Simulation summary

DFT (r2SCAN) run on AlAg2Ca3 (space group P4/mmm) finished: absorption of a small sphere in water (400 to 700 nm) = 34 μm²/μm³, absorption of a small sphere in water (700 to 1350 nm) = 6.3 μm²/μm³
DFT (r2SCAN) run on IrY4SeS2 (space group P2/m) finished: absorption of a small sphere in water (400 to 700 nm) = 14 μm²/μm³, absorption of a small sphere in water (700 to 1350 nm) = 17 μm²/μm³
DFT (r2SCAN) run on Nb5ScC6 (space group C2/m) finished: absorption of a small sphere in water (400 to 700 nm) = 14 μm²/μm³, absorption of a small sphere in water (700 to 1350 nm) = 9.1 μm²/μm³
DFT (r2SCAN) run on GaCdNd (space group P-62m) finished: absorption of a small sphere in water (400 to 700 nm) = 12 μm²/μm³, absorption of a small sphere in water (700 to 1350 nm) = 3.9 μm²/μm³
DFT (r2SCAN) run on Mn3Ta2Zr (space group P4/mmm) finished: absorption of a small sphere in water (400 to 700 nm) = 7.5 μm²/μm³, absorption of a small sphere in water (700 to 1350 nm) = 4.2 μm²/μm³
DFT (r2SCAN) run on Cu6Se2S (space group C2/m) finished: absorption of a small sphere in water (400 to 700 nm) = 13 μm²/μm³, absorption of a small sphere in water (700 to 1350 nm) = 2.8 μm²/μm³
DFT (r2SCAN) run on SnZn2Rh4Fe (space group P4/mmm) finished: absorption of a small sphere in water (400 to 700 nm) = 12 μm²/μm³, absorption of a small sphere in water (700 to 1350 nm) = 4.8 μm²/μm³
DFT (r2SCAN) run on UHO (space group F-43m) finished: absorption of a small sphere in water (400 to 700 nm) = 24 μm²/μm³, absorption of a small sphere in water (700 to 1350 nm) = 14 μm²/μm³
DFT (r2SCAN) run on AlMg2La (space group F-43m) finished: absorption of a small sphere in water (400 to 700 nm) = 9.6 μm²/μm³, absorption of a small sphere in water (700 to 1350 nm) = 6.6 μm²/μm³
DFT (r2SCAN) run on MnNiRhSn (space group F-43m) finished: absorption of a small sphere in water (400 to 700 nm) = 18 μm²/μm³, absorption of a small sphere in water (700 to 1350 nm) = 10 μm²/μm³
DFT (r2SCAN) run on IrMoNbHf (space group F-43m) finished: absorption of a small sphere in water (400 to 700 nm) = 7.1 μm²/μm³, absorption of a small sphere in water (700 to 1350 nm) = 3.0 μm²/μm³
DFT (r2SCAN) run on Zn3Ga2Sn (space group C2/m) finished: absorption of a small sphere in water (400 to 700 nm) = 6.2 μm²/μm³, absorption of a small sphere in water (700 to 1350 nm) = 1.6 μm²/μm³
r2SCAN+rVV10 run on La5GeS4 (space group I4/m) finished: absorption of a small sphere in water (400 to 700 nm) = 21 μm²/μm³, absorption of a small sphere in water (700 to 1350 nm) = 20 μm²/μm³
DFT (r2SCAN) run on Rh3Sr2As4 (space group P4mm) finished: absorption of a small sphere in water (400 to 700 nm) = 23 μm²/μm³, absorption of a small sphere in water (700 to 1350 nm) = 5.8 μm²/μm³
DFT (r2SCAN) run on Ga2In (space group Cmmm) finished: absorption of a small sphere in water (400 to 700 nm) = 2.7 μm²/μm³, absorption of a small sphere in water (700 to 1350 nm) = 0.84 μm²/μm³
DFT (r2SCAN) run on Bi2RuZr6 (space group P-62m) finished: absorption of a small sphere in water (400 to 700 nm) = 14 μm²/μm³, absorption of a small sphere in water (700 to 1350 nm) = 4.9 μm²/μm³